DFT results

Q: What does DFT-r2SCAN give for BaSrHfZrO₆ (space group P2₁, no. 4)?
A: The Froehlich coupling parameter of the electron polaron is 2.53, the polaron binding energy E_pol (electron) is 175 meV, the electron polaron effective mass is 1.1 m₀ and the average energy of the polar longitudinal-optic modes is 67 meV.

Task: estimate the r2SCAN+rVV10 result for C₂₆H₂₈N₄O₁₀ (space group P1̄, no. 2).
Answer: ΔE_hull 167 meV per atom, cohesive energy (E_coh) 4.98 eV atom⁻¹ and density 1.53 g/cm3

Q: What does r2SCAN+U shifted to the HSE06 gap give for K₂NaCo₂F₇ (space group C2, no. 5)?
A: The energy at which direct absorption first reaches 1 per micrometre is 6.10 eV, the computed absorption edge offset above Eg is 0.99 eV, the energy at which direct absorption first reaches 10 per micrometre is 7.22 eV, the absorption coefficient at 589 nm from direct transitions is 0.00 per μm and the theoretical maximum power conversion efficiency of a 0.5 μm thick solar cell from direct absorption is 0.0 %.

Task: estimate the DFT-HSE06 result for Rb₂Ce₃O₆ (space group C2/m, no. 12).
Answer: computed Eg 0.00 eV

Task: estimate the r2SCAN with HSE06 band edges result for Mo_Mg in β-MgMoO₄ (4i, frac. coords. 0.2 0 0.36, growth conditions minimizing the defect's E_form).
Answer: energy of formation for net charge -2 with the electron chemical potential at the VBM 12.49 eV

Q: What does r2SCAN+rVV10 give for the (100) surface of C11H10Cl2CuIN2S2 (space group P-1) (ending in H (out of CH) over S (out of CS), C (out of CH), H (out of CH), H, C, S, C (out of CS), C, C (out of CH) and H)?
A: The average surface stress (fxx + fyy)/2 (positive in tension) is 0.1 N/m.

Task: estimate the DFT-r2SCAN result for SrNiPt₂Ga₄ (space group R3̄m, no. 166).
Answer: enthalpy of formation -0.64 eV atom⁻¹

Q: What does DFT-HSE06 give for Sb_Cd in K₃Cd₂SbO₆ (space group C2/m, no. 12)?
A: The (3+/1+) level relative to the valence band maximum is 2.05 eV and the (3+/1+) level's depth below the conduction band minimum is 1.28 eV.

Task: estimate the DFT-r2SCAN result for Sc₄CoIn₃ (space group P4/mmm, no. 123).
Answer: interband imaginary permittivity ε″ at 3 eV 15 and interband imaginary permittivity ε″ at 5 eV 9.4

Q: What does DFT-r2SCAN give for Y2MnGaC (space group P4/mmm)?
A: The average Bader volume of Y is 15.9 Å^3, the average Bader volume of Mn is 17.0 Å^3, the average Bader volume of Ga is 31.5 Å^3 and the average Bader volume of C is 15.5 Å^3.

Q: What does DFT-PBEsol give for MgScNb₃VN₆ (space group P6₃22, no. 182)?
A: The incompressibility is 279 GPa.

Task: estimate the r2SCAN+SOC result for C₁₃H₉ClN₂O₂S (space group P1̄, no. 2).
Answer: valence-band spin splitting 0.00 meV, spin-splitting coefficient αVB 0.00 eV Å, conduction-band spin splitting Δc 0.00 meV and k-linear conduction-band spin-splitting coefficient 0.00 eV Å

Task: estimate the DFT-r2SCAN result for BaRhZn₃ (space group Pm3̄m, no. 221).
Answer: Ba 5p electron count per atom (filled states) 6.0, occupied Ba 5p band centre relative to EF -14.13 eV, Rh 4d electron count per atom (filled states) 8.9, occupied Rh 4d band centre relative to EF -2.38 eV, Zn 3d electron count per atom (filled states) 10 and occupied Zn 3d band centre relative to EF -7.03 eV

Task: estimate the DFT-r2SCAN result for Zr2Nb (space group P4/nmm).
Answer: incompressibility 106 GPa

Q: What does DFT-r2SCAN give for Hf4AlSn (space group I422)?
A: The interband imaginary permittivity ε″ at 3 eV is 14 and the interband imaginary permittivity ε″ at 5 eV is 7.3.

Task: estimate the DFT-r2SCAN result for Y₃BiS₆ (space group P2₁/m, no. 11).
Answer: computed Eg 2.20 eV

Q: What does DFT-r2SCAN give for La₈ZnGa₂ (space group C2/m, no. 12)?
A: The real part of the dielectric function at 633 nm is -10 and the imaginary part of the dielectric constant at a wavelength of 633 nm is 25.

Task: estimate the r2SCAN+rVV10 result for the (010) surface of La3InTe6 (space group Cmc21) (ending in 2 Te over Te).
Answer: surface energy γ 0.74 J m⁻²

Q: What does DFT-r2SCAN give for SrCa(CO3)2 (space group C2/c)?
A: The Ca quadrupolar coupling magnitude is 1.38 MHz, the highest NQR transition frequency for Ca is 0.280 MHz, the C-site Vzz is 3.07 ×10²¹ V/m² and the η of the EFG at C is 0.06.

Task: estimate the DFT-r2SCAN result for Mg3PtAg2 (space group P-3m1).
Answer: incompressibility 88 GPa

Q: What does HSE06+D3 give for CuTa₂HS₄ (space group Pmma, no. 51)?
A: The enthalpy of formation is -0.99 eV atom⁻¹.

Q: What does DFT-HSE06 give for YSbV₂O₈ (space group I4̄m2, no. 119)?
A: The computed Eg is 3.52 eV.

Task: estimate the r2SCAN+SOC result for SrRh2Ga2 (space group Fddd) (remark: The undoped crystal's own electrons and holes change the coefficient by 10 μV/K or more up to 10¹⁹ per cm³ at 300 K, up to 10²⁰ at 600 K and up to 10²¹ at 900 K, and the second set's often at heavier doping and lower temperature too. Those values, of which some even have their sign reversed, hang on the gap, and on giving electrons and holes the same relaxation time. HSE06 gives these bands a gap of 0.05 eV).
Answer: 300 K thermoelectric power (TEP) without doping -77 uV/K, 600 K thermoelectric power (TEP) without doping -38 uV/K and 900 K thermoelectric power (TEP) without doping -30 uV/K

Q: What does DFT-r2SCAN give for Pd₂Au₂Zn₅ (space group P1̄, no. 2)?
A: The V/N is 14.9 A^3/atom.